We ran PBEsol on omega-phase titanium and found that its cell volume is 49.17 Å³ and its number of atoms in the cell is 3. When ZrW2O8 (space group P-1) is calculated with r²SCAN+rVV10, the cell volume V (Z = 2) is 278.5 Å³ and the volume per atom is 12.66 Å³. We ran PBE on rhombohedral In2Cu3Ni3 (space group R-3m) and found that its volume of the conventional unit cell (hexagonal axes) is 329.4 Å³, its number of atoms in the cell is 24 and its volume per atom is 13.72 Å³. We ran r²SCAN+rVV10 on monoclinic Sn2BiAgTe4 (space group P2/m) and found that its volume of the unit cell (8 atoms) is 242.1 Å³ and its volume per atom is 30.26 Å³.